Simulation summary

According to DFT-r2SCAN, MgZrNiCu (space group F-43m) has an electronic density of states at the Fermi level N(EF) of 0.77 per eV per atom. At the DFT-r2SCAN level, cubic AuCaYZn (space group F-43m, no. 216) shows an electronic density of states at the Fermi level N(EF) of 0.58 per eV per atom. According to DFT-r2SCAN, CaScAu4Al2 (space group R-3m) has an electronic density of states at the Fermi level N(EF) of 0.38 per eV per atom. At the DFT-r2SCAN level, orthorhombic ordered Ba0.5Sr0.5Cu2 (space group Immm, no. 71) shows an electronic density of states at the Fermi level N(EF) of 0.38 per eV per atom. According to DFT-r2SCAN, orthorhombic CaS4Sn3 (space group Cmmm, no. 65) has an electronic density of states at the Fermi level N(EF) of 0.003 per eV per atom. At the DFT-r2SCAN level, orthorhombic Ru3TaZr2 (space group Cmmm, no. 65) shows an electronic density of states at the Fermi level N(EF) of 0.54 per eV per atom. According to DFT-r2SCAN, hexagonal GaHfIr (space group P-62m, no. 189) has an electronic density of states at the Fermi level N(EF) of 0.31 per eV per atom. At the DFT-r2SCAN level, tetragonal InRu4Y5 (space group P4/mmm, no. 123) shows an electronic density of states at the Fermi level N(EF) of 0.55 per eV per atom.